{"compound": "Tl3Sb2AsTe6", "space_group": "C2/m, #12", "method": "r²SCAN+rVV10", "mean Bader charge (Tl) [e]": 0.42, "mean Bader charge (Sb) [e]": 0.65, "mean Bader charge (As) [e]": 0.28, "mean Bader charge (Te) [e]": -0.47}
{"compound": "Pd4Ag3Sn intermetallic", "space_group": "I4/mmm, #139", "method": "r2SCAN", "mean Bader charge (Pd) [e]": -0.25, "mean Bader charge (Ag) [e]": 0.08, "mean Bader charge (Sn) [e]": 0.77}
{"compound": "Cs5ReO6", "space_group": "C2/m", "method": "r2SCAN", "mean Bader charge (Cs) [e]": 0.84, "mean Bader charge (Re) [e]": 3.06, "mean Bader charge (O) [e]": -1.21}
{"compound": "CaCd2TeO6", "space_group": "P21/c, #14", "method": "r2SCAN", "mean Bader charge (Ca) [e]": 1.61, "mean Bader charge (Cd) [e]": 1.33, "mean Bader charge (Te) [e]": 3.43, "mean Bader charge (O) [e]": -1.28}
{"compound": "strontium yttrium scandium sulfide (Sr3Y3ScS8)", "space_group": "R-3m, #166", "method": "r2SCAN", "mean Bader charge (Sr) [e]": 1.46, "mean Bader charge (Y) [e]": 1.92, "mean Bader charge (Sc) [e]": 1.83, "mean Bader charge (S) [e]": -1.50}
{"compound": "Hf3Ti2Pt3 intermetallic", "space_group": "P63/mcm, #193", "method": "r2SCAN", "mean Bader charge (Hf) [e]": 1.51, "mean Bader charge (Ti) [e]": 1.31, "mean Bader charge (Pt) [e]": -2.38}
{"compound": "francium palladium arsenide (Fr2PdAs2)", "space_group": "Cmcm, #63", "method": "r²SCAN+rVV10", "mean Bader charge (Fr) [e]": 0.73, "mean Bader charge (Pd) [e]": -0.28, "mean Bader charge (As) [e]": -0.59}
{"compound": "Nb2MoGa2 intermetallic", "space_group": "P4/mbm, #127", "method": "r2SCAN", "mean Bader charge (Nb) [e]": 0.92, "mean Bader charge (Mo) [e]": -0.09, "mean Bader charge (Ga) [e]": -0.88}
{"compound": "VMnRh6 intermetallic", "space_group": "P4/mmm, #123", "method": "r2SCAN", "mean Bader charge (V) [e]": 1.31, "mean Bader charge (Mn) [e]": 0.90, "mean Bader charge (Rh) [e]": -0.37}
{"compound": "Y2Br2Cl", "space_group": "C2/m, #12", "method": "r²SCAN+rVV10", "mean Bader charge (Y) [e]": 1.17, "mean Bader charge (Br) [e]": -0.75, "mean Bader charge (Cl) [e]": -0.84}
{"compound": "Y3Pt2Zn4 intermetallic", "space_group": "C2/m, #12", "method": "r2SCAN", "mean Bader charge (Y) [e]": 1.73, "mean Bader charge (Pt) [e]": -1.82, "mean Bader charge (Zn) [e]": -0.39}
{"compound": "potassium americium selenide (KAmSe4)", "space_group": "P4/nbm, #125", "method": "r²SCAN+rVV10", "mean Bader charge (K) [e]": 0.81, "mean Bader charge (Am) [e]": 1.59, "mean Bader charge (Se) [e]": -0.60}
{"compound": "CaGa3", "space_group": "P63/mmc", "method": "r2SCAN", "mean Bader charge (Ca) [e]": 1.35, "mean Bader charge (Ga) [e]": -0.45}
{"compound": "Sr3Mn2Sn7", "space_group": "Cmmm", "method": "r2SCAN", "mean Bader charge (Sr) [e]": 1.37, "mean Bader charge (Mn) [e]": 0.25, "mean Bader charge (Sn) [e]": -0.66}
{"compound": "TaSeS", "space_group": "P3m1", "method": "r²SCAN+rVV10", "mean Bader charge (Ta) [e]": 1.84, "mean Bader charge (Se) [e]": -0.82, "mean Bader charge (S) [e]": -1.01}
{"compound": "Ca2Ni3IrAs4", "space_group": "P-4m2", "method": "r2SCAN", "mean Bader charge (Ca) [e]": 1.41, "mean Bader charge (Ni) [e]": -0.09, "mean Bader charge (Ir) [e]": -0.73, "mean Bader charge (As) [e]": -0.46}